Calculated properties

[HSE06] Ge2Si2C (Imm2): density of states within about 0.2 eV of the Fermi energy = 0.038 states/eV per atom
[r²SCAN] Ti4CoPd3 (P4/mmm): computed E_gap = 0.00 eV
[HSE06] Mg3ZrPd4 (P4/mmm): enthalpy of formation = -0.82 eV per atom
[r2SCAN+rVV10] Nd7DySe8 (Fm-3m): V/N = 25.9 A^3/atom
[r²SCAN] TlCuPSe3 (P21/c): occupation n_4p per Se atom = 4.5, normalized first moment of the occupied Se 4p projected density of states about the VBM = -2.54 eV
[r²SCAN] orthorhombic ZnSb (Pbca): C44 = 23.1 GPa, C55 = 47.4 GPa, C66 = 37.6 GPa
[r²SCAN] Ca2MgAl2Si3O12 (P-1), (100)-oriented surface, terminated by 2 O (out of Si2O4) over Si2O2 (out of Si2O4) and O, from the bulk band edges: VBM depth below vacuum = 8.57 eV
[HSE06 + spin-orbit coupling] Ca2InAlS5 (Cmc21), holes: thermopower S with 1e+18 carriers/cm³ at 600 K = 726 μV K⁻¹, thermopower S with 1e+19 carriers/cm³ at 600 K = 527 μV K⁻¹, thermopower S with 1e+20 carriers/cm³ at 600 K = 330 μV K⁻¹, thermopower S with 1e+21 carriers/cm³ at 600 K = 142 μV K⁻¹
[SOGGA] In2Ga3AlAs6 (P2), Mg-on-Ga substitution (site 1 of 2), substitution level 1/6: substitution energy = 0.41 eV
[r2SCAN+rVV10] C9H6Cl4N4O2 (P-1): electron DOS effective mass = 4.8 m_e, effective conduction band density of states (300 K) = 2.7e+20 cm^-3, energy separation to the next conduction band = 0.02 eV, hole effective mass = 5.8 m_e, DOS effective mass m*_DOS (holes) = 5.7 m_e, N_V (300 K) = 3.5e+20 cm^-3
[r²SCAN] TiMn2Co (F-43m): real part ε_1 of the complex permittivity for 633 nm light = 2.4, imaginary part of the dielectric constant at a wavelength of 633 nm = 29
[optB88-vdW] TiSn2NbSe8 (P3m1): density of states within about 0.4 eV of the Fermi energy = 0.329 states/eV per atom
[r²SCAN] double perovskite Ba2CaTeO6: average linear thermal expansion coefficient at 100 K = 6.8 10⁻⁶/K, average linear thermal expansion coefficient at 200 K = 9.4 10⁻⁶/K, average linear thermal expansion coefficient at 300 K = 10.6 10⁻⁶/K, average linear thermal expansion coefficient at 400 K = 11.3 10⁻⁶/K, average linear thermal expansion coefficient at 500 K = 11.7 10⁻⁶/K, average linear thermal expansion coefficient at 700 K = 12.0 10⁻⁶/K
[r²SCAN] PrCrGe3 (P63/mmc): modulus of elasticity in shear = 52.7 GPa, Young's modulus = 130 GPa, Poisson coefficient = 0.23, ρ_calc = 7.00 g/cm³, incompressibility K = 79.4 GPa, universal anisotropy index (5G_V/G_R + K_V/K_R − 6) = 0.22
[r2SCAN+rVV10] Ge4Te3Se (R3m): dω/dP of the highest-frequency phonon = -3.1 cm-1/GPa, mode Grüneisen parameter γ(ω_max) = -0.61, minimum Grüneisen coefficient of vibrational modes with wavenumbers of at least 50 cm-1 = -1.5, incompressibility = 35 GPa
[r²SCAN] ThH2S (Pmmn): computed E_g^dir (with SOC) = 2.23 eV
[r²SCAN] BaGe2 (Pnma), (101)-oriented surface, terminated by 2 Ge over Ba: surface energy per unit area = 0.61 J m⁻²
[r²SCAN] AgHg2PO4 (Pbam): energy offset between the first and second valence bands = 0.64 eV
[r²SCAN] Cu2MgV2O8 (P21/c), (001)-oriented surface, terminated by O over Mg: magnetic moment within the atomic spheres of the uppermost Cu atoms = 0.62 Bohr magnetons
[LDA] Mg2Ge (P4/nmm) (remark: doubtful: it includes the strain energy of another functional's geometry): energy difference ΔE with respect to the Fm-3m phase = 84.88 meV atom⁻¹
[r2SCAN+rVV10 with HSE06 band edges] NaCl(100) [Fm-3m]/CaSnO3(0001) [R-3] heterostructure: VBO (NaCl relative to CaSnO3) = -0.422 eV, CBO (NaCl relative to CaSnO3) = 1.46 eV
[r2SCAN+rVV10] LaInTe2 (R3m): enthalpy of formation = -1.18 eV per atom
[r²SCAN] BaAgInSn2 (I-4m2): electronic DOS at the Fermi energy = 0.20 per eV per atom
[r²SCAN] Y2PdPt3Si4 (P-4m2): ρλ along the worst axis = 21.8 ×10⁻¹⁶ Ω m²